DFT results

Within HSE06 with spin–orbit coupling, electrons as charge carriers in CaPb2UO6 (space group P21/c) (remark: The electrons are so heavy that they may hop rather than move in bands, which the calculation assumes) is found to have a S at carrier concentration 1e+18 cm⁻³ and T = 600 K of -805 μV/K, a S at carrier concentration 1e+19 cm⁻³ and T = 600 K of -606 μV/K, a S at carrier concentration 1e+20 cm⁻³ and T = 600 K of -408 μV/K and a S at carrier concentration 1e+21 cm⁻³ and T = 600 K of -208 μV/K. Within r²SCAN, Mg8Rh2Ir (space group C2/m) is found to have an elastic constant C11 of 131 GPa, an elastic constant C12 of 48.7 GPa, an elastic constant C13 of 31.0 GPa, an elastic constant C22 of 140 GPa, an elastic constant C23 of 53.6 GPa and an elastic constant C33 of 168 GPa. AgAuF4 (space group Fddd) was studied in r²SCAN, where its wavenumber of the most intense infrared band equals 543 cm^-1, its integrated intensity of the strongest infrared absorption band equals 389 km/mol, its combined IR intensity of all vibrational modes equals 840 km/mol and its highest LO frequency of the IR-active modes equals 590 cm^-1. Ti2Mn2Rh2GeSi (space group P-4m2) was studied in r²SCAN, where its distance to the convex hull equals 115 meV/atom, its E_coh per atom equals 5.03 eV per atom and its ρ equals 8.29 g/cm³. Within HSE, Na3PtIn3O8 (space group R-3m) is found to have a theoretical band-gap energy of 3.53 eV. Within r²SCAN+rVV10, Cs3Pb2US6 (space group C2/m) is found to have a site-projected magnetic moment of U of 1.21 μ_B. Within r²SCAN, BaPdSn2Ge (space group I4mm) is found to have an imaginary part of the interband dielectric function at 0.5 eV of 67, an imaginary part of the interband dielectric function at 0.75 eV of 44, an imaginary part of the interband dielectric function at 1 eV of 30, an imaginary part of the interband dielectric function at 1.25 eV of 14, an imaginary part of the interband dielectric function at 1.5 eV of 15 and an imaginary part of the interband dielectric function at 2 eV of 23. Na3Y2MnO6 (space group C2/m) was studied in HSE, where its theoretical band-gap energy equals 2.48 eV.